First-principles data

- CdF8GeNa2 in Cmmm: r2SCAN meta-GGA a-axis hole mass mh,a 1.1 m₀, mh* (∥ c) 2.4 m₀
- CoGeSiZr in R3m, As_Si, doped with 25% arsenic: LDA+SOC density of states within about 0.4 eV of the Fermi energy 0.532 states/eV per atom
- Zn2PdF6 in P-31m: r2SCAN meta-GGA avg. on-site spring constant k of Zn 181 N/m, avg. on-site spring constant k of Pd 201 N/m, avg. on-site spring constant k of F 107 N/m
- Ag3IrSc4 in R-3m: r2SCAN meta-GGA density of electronic states at εF 0.71 per eV per atom
- AuHfRh in I4mm: r2SCAN meta-GGA mean Bader charge on hafnium atoms 1.80 e, mean Bader charge on rhodium atoms -0.87 e, mean Bader charge on gold atoms -0.93 e
- AgCr2K3O8 in P-3m1: r2SCAN meta-GGA valence-band separation Ev1 − Ev2 0.00 eV
- Au2Ga in Cmc21: r2SCAN meta-GGA Au 5d partial density of states at the Fermi level per eV per Au atom 0.052, Ga 4s partial density of states at the Fermi level per eV per Ga atom 0.071, Ga 4p partial density of states at the Fermi level per eV per Ga atom 0.20
- amorphous Hf52Al38Lu10 oxide: r²SCAN with HSE06's shift (remark: a learned potential made the glass) calculated optical band gap (Tauc) 5.644 eV, refractive index at 633 nm 1.944
- ordered Ba0.5Sr0.5As in P-62m: r²SCAN + spin-orbit coupling (remark: The undoped crystal's own electrons and holes change the coefficient by 10 μV/K or more up to 10¹⁸ per cm³ at 600 K and up to 10¹⁹ at 900 K, and the second set's often at heavier doping and lower temperature too. Those values, of which some even have their sign reversed, hang on the gap, and on giving electrons and holes the same relaxation time. r2SCAN usually makes a gap too narrow. HSE06 gives these bands a gap of 0.82 eV) relaxation-time-normalized electrical conductivity of the undoped crystal at 300 K 8.3e-05 ×10¹⁸ per Ω m s, relaxation-time-normalized electrical conductivity of the undoped crystal at 600 K 0.039 ×10¹⁸ per Ω m s, relaxation-time-normalized electrical conductivity of the undoped crystal at 900 K 0.44 ×10¹⁸ per Ω m s
- ordered W0.75Mo0.25S2 in P-6m2, W 4f7/2 level: HSE06 hybrid DFT core-electron binding energy (CEBE) measured from the VB top 32.01 eV
- Ca2RuGa2 in Immm: r2SCAN meta-GGA wavelength of the reflectance dip 470 nm, dip reflectance 49 %
- ordered Ta0.5Nb0.5GeSi in C2/m: r2SCAN meta-GGA resistivity ρ at 300 K 11.7 uOhm cm
- Au2CoLa5 in Pbam: r2SCAN meta-GGA cobalt electric field gradient (Vzz) -9.38 ×10²¹ V/m², electric field gradient asymmetry η at the cobalt nucleus 0.68, Co NQCC (absolute value) 95.3 MHz, max. NQR freq. (Co) 19.4 MHz
- Hf3O3N2 in Cm, O vacancy, site 2a at 0.91 0 0.82: HSE06 hybrid DFT transition level ε(+2/+1) measured from the VBM 2.18 eV, transition level ε(+2/+1) measured down from the CBM 2.36 eV, transition level ε(+1/0) measured from the VBM 2.72 eV, transition level ε(+1/0) measured down from the CBM 1.83 eV, transition level ε(0/−1) measured from the VBM 4.09 eV, transition level ε(0/−1) measured down from the CBM 0.45 eV
- AlCuMg2Se4 in I-42m, Zn_Cu: r²SCAN with HSE06 band edges (remark: further charges may be stable) transition level ε(+1/−1) measured from the VBM 2.60 eV, transition level ε(+1/−1) measured down from the CBM 0.11 eV
- Pd6Bi in R-3m: r2SCAN meta-GGA N(EF) including spin-orbit coupling 0.53 per eV per atom